Formula	Symmetry	System	Functional	Result	lab value
rubidium potassium oxide (Rb5KO3)	P2/m	-	r²SCAN+rVV10	hole mass (along a) 4.0 m_e; hole mass (along b) 5.4 m_e; hole mass (along c) 7.1 m_e	-
calcite-type FeBO3	R-3c	-	r2SCAN	spin moment of Fe 3.94 μB	ordered moment 4.7 μB (for Fe, 77 K)
kesterite CZTSe	-	antimony-on-tin substitution (Sb_Sn)	r²SCAN with HSE06 band edges	zero phonon line (hole capture at charge 0) 0.50 eV; relaxation energy (hole capture at charge 0) 0.08 eV; emission peak if radiative (hole capture at charge 0) 0.42 eV; emission width at 300 K (hole capture at charge 0) 0.15 eV	-
zinc indium oxide (Zn3In2O4)	R-3m	-	r2SCAN	energy above competing phases 13 meV/atom; cohesive energy 3.71 eV/atom; states at Fermi level 0.09 per eV per atom	-